La2Y2Au3 (I2_13) / r2SCAN / reflectivity (450 nm): 56 % / reflectivity (550 nm): 67 % / reflectivity (633 nm): 69 % / reflectivity (650 nm): 68 %
Rb3K2TlF6 (C2/m) / r2SCAN / elastic modulus c11: 65.7 GPa / elastic modulus c12: 16.5 GPa / elastic modulus c13: 18.1 GPa / elastic modulus c22: 51.2 GPa / elastic modulus c23: 31.2 GPa / elastic modulus c33: 50.8 GPa
NaPb2LaS4 (I4/mmm) / r2SCAN+rVV10 / atomic volume: 26 Å^3/atom
BeZn3Te4 (I-42m) / PET-OMat-S+D3(BJ) (machine-learned potential) / formation energy per atom: -0.4 eV atom⁻¹
CaAgAu2 (Pmmn) / r2SCAN / width of the hyperbolic region: 0.00 eV / absorptive part ε_2 of the interband dielectric function averaged from 800 to 2500 nm: 37
Mg2In2Te5 (P-3m1), temp. 300 K / r2SCAN+rVV10 / phonon frequency below which 50% of the heat is carried for a grain size of 100 nm: 42 cm⁻¹ / phonon frequency below which 90% of the heat is carried for a grain size of 100 nm: 70 cm⁻¹
Y4AsTe3 (I4/mmm) / r2SCAN+rVV10 / shortest Y–As distance: 2.78 Å / shortest Y–Te distance: 3.03 Å
ScAg5Zn6 (Immm) / r2SCAN / Sc-3d N(E_F) per eV per Sc atom: 1.13 / Ag-4d N(E_F) per eV per Ag atom: 0.050 / Zn-3d N(E_F) per eV per Zn atom: 0.006
Pb3Po2At2 (C2/m) / r2SCAN+rVV10 / shortest Pb–Po distance: 3.16 Å / shortest Pb–At distance: 3.30 Å
Sc3ZrSn2N2 (P3m1) / r2SCAN / shortest Sc–N distance: 2.21 Å / shortest Zr–N distance: 2.31 Å / shortest Sc–Sn distance: 3.07 Å
Sm3Ru2Ga3 (Cmcm), (010) face / RPBE / E_ad of C using RPBE: 2.01 eV
Hg2Cd3SeS4 (I-4m2) / r2SCAN+rVV10 / hole effective mass in the ab plane: 0.59 m₀ / m*_h,∥c: 3.0 m₀